Calculated properties

As1 In3 Te3 [Cm, monoclinic]
functional: r2SCAN + spin-orbit coupling
remark: The undoped crystal's own electrons and holes change the coefficient by 10 μV/K or more up to 10¹⁸ per cm³ at 300 K, up to 10¹⁹ at 600 K and up to 10²⁰ at 900 K, and the second set's often at heavier doping and lower temperature too. Those values, of which some even have their sign reversed, hang on the gap, and on giving electrons and holes the same relaxation time. r2SCAN usually makes a gap too narrow. HSE06 gives these bands a gap of 0.37 eV
undoped conductivity over relaxation time (best conducting, 300 K): 0.27 ×10¹⁸ per Ω m s
undoped conductivity over relaxation time (best conducting, 600 K): 1.4 ×10¹⁸ per Ω m s
undoped conductivity over relaxation time (best conducting, 900 K): 3.2 ×10¹⁸ per Ω m s
undoped conductivity over relaxation time (second, 300 K): 0.13 ×10¹⁸ per Ω m s
undoped conductivity over relaxation time (second, 600 K): 0.88 ×10¹⁸ per Ω m s
undoped conductivity over relaxation time (second, 900 K): 2.1 ×10¹⁸ per Ω m s

Pb2Se5 [P1]
functional: HSE06 + spin-orbit coupling
undoped conductivity over relaxation time (third, 300 K): 9.7e-06 ×10¹⁸ per Ω m s
undoped conductivity over relaxation time (third, 600 K): 0.011 ×10¹⁸ per Ω m s
undoped conductivity over relaxation time (third, 900 K): 0.12 ×10¹⁸ per Ω m s

Zn2Sn2SbAs3 [C2]
functional: HSE06 + spin-orbit coupling
undoped conductivity over relaxation time (300 K): 8.2e-05 ×10¹⁸ per Ω m s
undoped conductivity over relaxation time (600 K): 0.022 ×10¹⁸ per Ω m s
undoped conductivity over relaxation time (900 K): 0.18 ×10¹⁸ per Ω m s

As3 P1 Sn2 Zn2 [C2, monoclinic]
functional: HSE06 + spin-orbit coupling
undoped conductivity over relaxation time (best conducting, 600 K): 0.00030 ×10¹⁸ per Ω m s
undoped conductivity over relaxation time (best conducting, 900 K): 0.012 ×10¹⁸ per Ω m s
undoped conductivity over relaxation time (second, 600 K): 0.00028 ×10¹⁸ per Ω m s
undoped conductivity over relaxation time (second, 900 K): 0.012 ×10¹⁸ per Ω m s
undoped conductivity over relaxation time (third, 600 K): 0.00024 ×10¹⁸ per Ω m s
undoped conductivity over relaxation time (third, 900 K): 0.0099 ×10¹⁸ per Ω m s

N2 W1 [Fd-3m, cubic]
functional: r2SCAN + spin-orbit coupling
remark: The undoped crystal's own electrons and holes change the coefficient by 10 μV/K or more up to 10¹⁸ per cm³ at 900 K, and the second set's often at heavier doping and lower temperature too. Those values hang on the gap, and on giving electrons and holes the same relaxation time. r2SCAN usually makes a gap too narrow. HSE06 gives these bands a gap of 1.36 eV
undoped conductivity over relaxation time (600 K): 0.0022 ×10¹⁸ per Ω m s
undoped conductivity over relaxation time (900 K): 0.067 ×10¹⁸ per Ω m s

Ba2 P1 Sb1 Sn1 [P2_1/m, monoclinic]
functional: r2SCAN + spin-orbit coupling
remark: The undoped crystal's own electrons and holes change the coefficient by 10 μV/K or more up to 10¹⁹ per cm³ at 300 K, up to 10²⁰ at 600 K and up to 10²⁰ at 900 K, and the second set's often at heavier doping and lower temperature too. Those values, of which some even have their sign reversed, hang on the gap, and on giving electrons and holes the same relaxation time. r2SCAN usually makes a gap too narrow. HSE06 gives these bands a gap of 0.23 eV
undoped conductivity over relaxation time (third, 300 K): 0.14 ×10¹⁸ per Ω m s
undoped conductivity over relaxation time (third, 600 K): 0.69 ×10¹⁸ per Ω m s
undoped conductivity over relaxation time (third, 900 K): 1.3 ×10¹⁸ per Ω m s

As2 La1 P1 [Pm, monoclinic]
functional: r2SCAN + spin-orbit coupling
remark: The undoped crystal's own electrons and holes change the coefficient by 10 μV/K or more up to 10¹⁹ per cm³ at 300 K, up to 10²⁰ at 600 K and up to 10²¹ at 900 K, and the second set's often at heavier doping and lower temperature too. Those values, of which some even have their sign reversed, hang on the overlap, and on giving electrons and holes the same relaxation time. r2SCAN can close a real gap. HSE06 gives these bands no gap
undoped conductivity over relaxation time (third, 300 K): 0.46 ×10¹⁸ per Ω m s
undoped conductivity over relaxation time (third, 600 K): 1.4 ×10¹⁸ per Ω m s
undoped conductivity over relaxation time (third, 900 K): 3.0 ×10¹⁸ per Ω m s

anti-ReO3 Cu3N
functional: r2SCAN + spin-orbit coupling
remark: The undoped crystal's own electrons and holes change the coefficient by 10 μV/K or more up to 10¹⁸ per cm³ at 300 K, up to 10²⁰ at 600 K and up to 10²⁰ at 900 K, and the second set's often at heavier doping and lower temperature too. Those values, of which some even have their sign reversed, hang on the gap, and on giving electrons and holes the same relaxation time. r2SCAN usually makes a gap too narrow. HSE06 gives these bands a gap of 0.76 eV
undoped conductivity over relaxation time (300 K): 0.092 ×10¹⁸ per Ω m s
undoped conductivity over relaxation time (600 K): 1.8 ×10¹⁸ per Ω m s
undoped conductivity over relaxation time (900 K): 6.1 ×10¹⁸ per Ω m s